r2SCAN+rVV10 gives a (102)-oriented TeO2 surface (Pbca, orthorhombic) a surface energy of 0.4 J/m2.